GFN1-xTB (tight binding) run on GeSi3 in P3m1 finished: cell volume V = 90.24 Å³, number of formula units Z = 1
PBE run on Sr3Ag2Zn4Ga6 in I4/mmm finished: cell volume V = 642.0 Å³, number of formula units Z = 2, volume per atom = 21.40 Å³
r2SCAN run on Ca2Ni3CuSi2 in P3m1 finished: unit cell volume = 135.9 Å³, number of atoms in the cell = 8, volume per atom = 16.98 Å³
r2SCAN run on ScTiCoRu in F-43m finished: conventional cell volume = 236.6 Å³, number of formula units Z = 4
r2SCAN run on CeCu2Zn3 in P6/mmm finished: unit cell volume (6 atoms) = 98.28 Å³
MACE-MPA-0 (machine-learned potential) run on TaRu5 in P-62m finished: volume of the unit cell = 87.62 Å³, number of atoms in the cell = 6
HSEsol run on A15 Cr3Ga finished: unit cell volume = 118.6 Å³, number of formula units Z = 2
SCAN run on CaMgSnPBr3 in Pmmm finished: unit cell volume = 192.8 Å³, number of formula units Z = 1
r²SCAN+rVV10 run on Ca3Y4O9 in R32 finished: cell volume (hexagonal axes, 48 atoms) = 721.4 Å³
WC run on SrCuGaP2 in I-4m2 finished: cell volume (Z = 2) = 188.4 Å³
LDA run on ScGaS3 in P3m1 finished: conventional cell volume (Z = 1) = 100.7 Å³, volume per atom = 20.13 Å³
rev-vdW-DF2 run on ordered Sn0.25Ge0.75S0.5Se0.5 in Imm2 finished: cell volume V (16 atoms) = 365.3 Å³
EAM (force field) run on Co2PdPt in P-1 finished: unit-cell volume (Z = 2) = 102.4 Å³, volume per atom = 12.81 Å³
r2SCAN run on Pb3HgS2Se2 in R3m finished: cell volume (hexagonal axes, Z = 3) = 637.9 Å³, volume per atom = 26.58 Å³
PET-OMAD-S (machine-learned potential) run on Al2GeSe in I-42d finished: unit-cell volume = 378.5 Å³, number of atoms in the cell = 16
PBEsol run on Ta8W6Mo2PtC8N7 in P-6m2 finished: unit cell volume (32 atoms) = 345.6 Å³